Computed values

According to r2SCAN, rock salt yttrium monocarbide has a unit-cell volume (Z = 4) of 131.7 Å³ and a volume per atom of 16.46 Å³.
According to PET-OMat-S (machine-learned potential), SrPbZrVO₆ (space group F4̄3m) has a unit-cell volume of 530.5 Å³ and a number of formula units Z of 4.
According to PBEsol, Mg3Zn2SeTe4 (space group R3m) has a unit-cell volume (hexagonal axes) of 894.3 Å³ and a number of formula units Z of 3.
At the PBE level, Ba₆SiGeO₁₀ (space group I4̄2m) shows a unit-cell volume (36 atoms) of 632.8 Å³.
At the r2SCAN+rVV10 level, Sc₂TaMn (space group Imm2) shows a unit-cell volume of 146.3 Å³ and a number of atoms in the cell of 8.
At the rSCAN level, MgBi2O6 (space group P-31m) shows a unit-cell volume (9 atoms) of 115.1 Å³.
According to r2SCAN, antimonic oxide (space group P2₁/c) has a unit-cell volume of 160.2 Å³, a number of formula units Z of 2 and a volume per atom of 11.44 Å³.
At the MACE-MPA-0 (machine-learned potential) level, PdTe₅ (space group Cmmm) shows a unit-cell volume (12 atoms) of 367.2 Å³.
According to EAM (force field), Co₃Cu₅ (space group Fmmm) has a unit-cell volume of 369.3 Å³ and a number of formula units Z of 4.
At the PBE level, In₅Sn (space group C2/m) shows a unit-cell volume of 336.2 Å³, a number of atoms in the cell of 12 and a volume per atom of 28.02 Å³.
According to r2SCAN, MnAlIn (space group Imma) (remark: not the ground state) has a unit-cell volume of 236.7 Å³, a number of formula units Z of 4 and a volume per atom of 19.72 Å³.
According to MACE-MPA-0 (machine-learned potential), SiGeS₄ (space group P2₁) has a unit-cell volume (12 atoms) of 300.8 Å³.
According to r2SCAN, V3Mo3Si2 (space group R32) has a unit-cell volume (hexagonal axes, Z = 3) of 326.6 Å³.
According to r2SCAN+rVV10, CaBe₁₃ (space group Fm3̄c) has a unit-cell volume (Z = 8) of 1073 Å³.
At the MACE-MPA-0 (machine-learned potential) level, B₆P₃NSb₂ (space group P3m1) shows a unit-cell volume (12 atoms) of 154.1 Å³ and a volume per atom of 12.84 Å³.
At the r2SCAN+rVV10 level, Be₃PoTe₂ (space group P3m1) shows a unit-cell volume (6 atoms) of 139.9 Å³.
According to PBEsol, HfMo₂N₃ (space group P6₃/mmc) has a unit-cell volume (12 atoms) of 124.2 Å³.
At the Stillinger-Weber (force field) level, CdHg₃S₂Te₂ (space group R3m) shows a unit-cell volume (hexagonal axes) of 698.5 Å³, a number of atoms in the cell of 24 and a volume per atom of 29.10 Å³.
At the SOGGA level, FePt8 (space group I4/mmm) shows a unit-cell volume (18 atoms) of 261.5 Å³.
According to r2SCAN+rVV10, Sc₃Ge₂Te (space group Pmmn) has a unit-cell volume of 251.8 Å³, a number of atoms in the cell of 12 and a volume per atom of 20.98 Å³.
According to r2SCAN, Pt₅InTe (space group P4/mmm) has a unit-cell volume of 124.1 Å³ and a number of atoms in the cell of 7.
According to LDA, As₃Se₂SCl₃ (space group R3) has a unit-cell volume (hexagonal axes) of 596.7 Å³ and a number of formula units Z of 3.
At the r2SCAN level, Pb2Sb2O4BrCl (space group Amm2) shows a unit-cell volume of 391.9 Å³ and a number of formula units Z of 2.
According to MACE-MPA-0 (machine-learned potential), CsCl-type ruthenium monosilicide has a unit-cell volume of 25.23 Å³ and a number of formula units Z of 1.
At the PET-OMAD-S (machine-learned potential) level, AgSi₂Bi₂As (space group Cc) shows a unit-cell volume (24 atoms) of 656.7 Å³.
At the r2SCAN level, Y₄MnRe₅Ni₂Si₈ (space group I4̄2m) shows a unit-cell volume (40 atoms) of 657.9 Å³.
At the r2SCAN level, Ba2Ge (space group Fm-3m) shows a unit-cell volume (Z = 4) of 514.1 Å³.
According to PBEsol, Co₂FeAl (space group I4/mmm) has a unit-cell volume (8 atoms) of 89.08 Å³.
According to HSE06+D3, Ga₁₅SbS₁₆ (space group P3m1) has a unit-cell volume (Z = 1) of 685.8 Å³.
According to rev-vdW-DF2, CdSbAs (space group R3m) has a unit-cell volume (hexagonal axes) of 228.9 Å³ and a number of formula units Z of 3.
At the HSE06 level, BeCd₃SeTe₃ (space group Cm) shows a unit-cell volume of 482.3 Å³ and a number of formula units Z of 2.
According to r2SCAN, TaRuAs (space group F-43m) has a unit-cell volume of 209.6 Å³ and a number of atoms in the cell of 12.